{"compound": "PuI₂Br", "space_group": "Immm, #71", "method": "r2SCAN+rVV10", "cohesive energy of the solid [eV atom⁻¹]": 3.57, "density [g/cm3]": 5.80, "formation energy with SOC [eV atom⁻¹]": -1.510}
{"compound": "Sc₂Mg₂Te₅", "space_group": "P6₃/mmc, #194", "method": "r2SCAN+rVV10", "cohesive energy of the solid [eV atom⁻¹]": 3.94}